Computed values

formula, space group, case, method, remark, result
ordered Mg0.25Zn0.75Se, "I-42m, No. 121", -, r2SCAN+rVV10, -, bulk modulus B0 63 GPa
MgZnTeSe, R3m, -, DFT-r2SCAN, -, temperature coefficient of the band gap at room temperature -0.62 meV/K; zero-point motion correction to the bandgap -97 meV; Eg(300 K) − Eg(static lattice) -234 meV; Eg(300 K) − Eg(0 K) -137 meV; directionally averaged high-frequency permittivity 5.80
B_Si at the CoSi2/Si(001) interface with 0.5 ML Co, -, 1.69×10¹⁴ cm⁻², DFT-HSE06, another sort of site lies lower; the Fermi level reaches a band edge; an idealized interface; the same calculation in r2SCAN failed its lab check, ΦBn 1.16 eV; valence-band Schottky barrier 0.00 eV
SrHg2Sn2, "C2/m, No. 12", -, DFT-r2SCAN, -, electronic DOS at the Fermi energy 0.20 per eV per atom
AgTa(AsO4)2, "P-3m1, No. 164", -, DFT-r2SCAN, -, distance to the convex hull 75 meV per atom; cohesive energy (E_coh) 4.91 eV/atom; calculated density 5.63 g/cm³; formation energy per atom including spin-orbit coupling -1.632 eV/atom
Tl4PaSe4, "C2/m, No. 12", -, DFT-HSE06, -, calculated band gap 1.78 eV
La2Sc2O, "P4/mmm, No. 123", -, DFT-r2SCAN, -, ΔHf -1.28 eV/atom
Ba2Ir2Ge2B, "C2/m, No. 12", -, DFT-r2SCAN, -, intensity reflection coefficient at 450 nm 39 %; intensity reflection coefficient at 550 nm 34 %; intensity reflection coefficient at 633 nm 38 %; intensity reflection coefficient at 650 nm 38 %
carbon dioxide, "P42/mnm, No. 136", pressurized to 2 GPa, rVV10, -, min. optical phonon freq. at Γ (imag. as negative) 127.3 cm^-1
Y3InO6, "R-3, No. 148", -, "an estimate of Ce³⁺'s light (r2SCAN+U ΔSCF and a learned potential's force constants, scaled to measurement)", -, est. Ce(III) 5d-to-4f transition energy in emission 3.00 eV
Mn4VO10, "P42/mnm, No. 136", -, a study of an altermagnet's splitting in HSE06 (with r2SCAN+U's k-mesh correction), from a coarse k-mesh, average altermagnetic splitting ⟨ΔE⟩ from HSE06 0.074 eV
PdNiSn, "P4/nmm, No. 129", -, AM05, -, min. optical phonon freq. at Γ (imag. as negative) 52.66 cm^-1
NbIr(101) (P4/mmm) on a CaMgC2O6(10-11) (R-3) substrate, -, -, r2SCAN+rVV10 with HSE06 band edges, this method failed a lab check: a barrier's change between two metals on one substrate, barrier height ΦBn 2.60 eV; barrier height ΦBp 4.60 eV
Pt2CuAu, I4/mmm, -, DFT-r2SCAN, doubtful: two programs disagree under PBEsol, lattice parameter c 7.933 Å
ordered Sn0.25Ge0.5Si0.25, "I-42d, No. 122", (211) face, DFT-r2SCAN, may be polar, γ_surf 1.09 J/m^2
Ti3ON3, "I-43m, No. 217", -, DFT-r2SCAN, -, shear modulus of elasticity 126 GPa; modulus of elasticity in tension 305 GPa; Poisson's ratio (μ) 0.21; calculated density 4.49 g/cm³; bulk modulus of elasticity 176 GPa; universal anisotropy index A^U 0.06